First-principles data

NaBaNdGe3O9 [P212121]
functional: r2SCAN
distance to the next valence band: 0.00 eV

Föppl-structure Li₂O₂
functional: r2SCAN
distance to the next valence band: 0.00 eV

(0001)-oriented KTe₃O₆F surface [R3̄], outermost layer K, subsurface 3 O
functional: r2SCAN
tensile surface stress averaged over directions: -0.2 N/m

ScAs3Se4Te2 [Cm], on the lattice of ScSb3Se4Te2
functional: r2SCAN+D3(BJ)
calculated band gap: 0.61 eV